Simulation summary

Crystal, Symmetry, Functional, Result
Zr3NbMg2C2, P-6m2, DFT (r2SCAN), cell volume V 292.4 Å³; number of atoms in the cell 16
Fe2Lu, "Fd-3m, cubic", SevenNet-0 (machine-learned potential), cell volume V (Z = 8) 367.1 Å³
TaHfN2, "P-6m2, hexagonal", DFT-PBE, cell volume V (Z = 1) 44.69 Å³; volume per atom 11.17 Å³
MnBaGe, "P4/nmm, tetragonal", DFT (r2SCAN), cell volume V (6 atoms) 161.5 Å³